DFT results

| Crystal | Symmetry | Method | Remark | Magnetic moment [μB per formula unit] |
|---|---|---|---|---|
| Mg4Al6O12Te | I-43m | DFT (r2SCAN) | - | 0.00 |
| CoPtNi6 intermetallic | Pmm2 | DFT-LDA | another spin order may be lower | 5.68 |
| Hf3Ti3N5 (hafnium titanium nitride) | C2/m | DFT (r2SCAN) | - | 0.00 |
| tetrataenite (NiFe) | - | DFT (r2SCAN) | - | 3.42 |
| scheelite-type WCaO4 | - | DFT (r2SCAN) | - | 0.00 |
| MoRuP (molybdenum ruthenium phosphide) | Pnma | r2SCAN+rVV10 | - | 0.00 |
| Ir4Cu intermetallic | R-3m | DFT (r2SCAN) | - | 0.00 |
| Hf2IrCo3 | R-3m | DFT (r2SCAN) | - | 4.0 |
| Al2CdSiP4 | Pmn2_1 | r2SCAN+rVV10 | - | 0.00 |
| BaPbF6 (barium lead fluoride) | R-3 | DFT (r2SCAN) | - | 0.00 |
| Ga5SbAs4 | P21 | r2SCAN+rVV10 | - | 0.00 |
| Pd13Cu19 intermetallic | Fm-3m | DFT (r2SCAN) | - | 0.00 |
| Sc4Ga2O (scandium gallium oxide) | I4/mmm | DFT (r2SCAN) | - | 0.00 |
| LiMn3O6 (lithium manganese oxide) | I4_1/amd | DFT (r2SCAN) | - | 0.00 |
| CoMgAl4O8 (cobalt magnesium aluminum oxide) | F-43m | HSE03 | another spin order may be lower | 3.00 |
| La3BiO6 (lanthanum bismuth oxide) | R-3 | DFT (r2SCAN) | - | 0.00 |
| NiVF5 (nickel vanadium fluoride) | C2/c | PBE+U | another spin order may be lower | 4.00 |
| NaCu3F7 (sodium copper fluoride) | C2/c | r2SCAN+U+rVV10 | - | 0.00 |
| KHgSb (potassium mercury antimonide) | P6_3/mmc | DFT (r2SCAN) | - | 0.00 |
| Ca4In3Ge4 | C2/m | DFT (r2SCAN) | - | 0.00 |
| LiHfPtIn intermetallic | F-43m | rev-vdW-DF2 | - | 0.00 |
| GaSCl | Pnnm | vdW-DF3-opt2 | - | 0.00 |
| CoIrAl2O8 (cobalt iridium aluminum oxide) | Immm | DFT (PBEsol) | - | 0.40 |
| Hg3AsO4Br | P2_13 | DFT (r2SCAN) | - | 0.00 |